crystal; symmetry; method; result
OsRhAl2; I4/mmm; DFT (r2SCAN); unit-cell volume (16 atoms) 213.0 Å³
rutile NiF2; P42/mnm; r2SCAN0; unit-cell volume (Z = 2) 65.64 Å³
RbSeH; P4/nmm; r2SCAN+rVV10; "unit-cell volume 152.2 Å³; number of atoms in the cell 6; volume per atom 25.37 Å³"
HfGaAl2; Fmmm; DFT (r2SCAN); "unit-cell volume 271.4 Å³; number of formula units Z 4"